Tl6TeO6 in R-3, rhombohedral; DFT (r2SCAN); electron density of states mass: 2.6 m_e; effective density of conduction states at 300 K: 1.1e+20 per cm³; distance to the next conduction band: 0.72 eV; hole mass: 1.9 m_e; hole density of states mass: 6.1 m_e; effective density of valence states at 300 K: 3.8e+20 per cm³
lead metaniobate in R3, rhombohedral; DFT (r2SCAN); electron density of states mass: 15 m_e; effective density of conduction states at 300 K: 1.5e+21 per cm³; distance to the next conduction band: 0.28 eV; hole mass: 2.3 m_e; hole density of states mass: 9.5 m_e; effective density of valence states at 300 K: 7.3e+20 per cm³
Ra4NiRe2O12 in R-3m; r²SCAN+U; electron density of states mass: 5.3 m_e; effective density of conduction states at 300 K: 3.1e+20 per cm³; distance to the next conduction band of its spin: 0.05 eV; distance to the conduction bottom of the other spin: 0.01 eV; hole mass: 3.3 m_e; hole density of states mass: 8.9 m_e
Zn3Mn6O16 in P21, monoclinic; r²SCAN+U; electron density of states mass: 9.6 m_e; effective density of conduction states at 300 K: 7.5e+20 per cm³; distance to the next conduction band of its spin: 0.00 eV; distance to the conduction bottom of the other spin: 2.44 eV; hole mass: 12 m_e; hole density of states mass: 6.7 m_e
MgZnTe2 in R3m, rhombohedral; r²SCAN+rVV10; electron density of states mass: 0.15 m_e; effective density of conduction states at 300 K: 1.5e+18 per cm³; distance to the next conduction band: 1.61 eV; hole mass: 0.65 m_e; hole density of states mass: 1.7 m_e; effective density of valence states at 300 K: 5.4e+19 per cm³
Na2ThNpN4 in P2/m; DFT (r2SCAN); electron density of states mass: 2.0 m_e; effective density of conduction states at 300 K: 7.1e+19 per cm³; distance to the next conduction band of its spin: 0.09 eV; hole mass: 1.6 m_e; hole density of states mass: 2.3 m_e; effective density of valence states at 300 K: 8.5e+19 per cm³
nickel tellurite in Pnma, orthorhombic; r²SCAN+U; electron density of states mass: 5.1 m_e; effective density of conduction states at 300 K: 2.9e+20 per cm³; distance to the next conduction band of its spin: 0.00 eV; hole mass: 2.3 m_e; hole density of states mass: 3.4 m_e; effective density of valence states at 300 K: 1.6e+20 per cm³
Ga3AlP4 in P-43m; DFT (r2SCAN); electron density of states mass: 1.3 m_e; effective density of conduction states at 300 K: 3.7e+19 per cm³; distance to the next conduction band: 0.00 eV; hole mass: 0.46 m_e; hole density of states mass: 1.7 m_e; effective density of valence states at 300 K: 5.4e+19 per cm³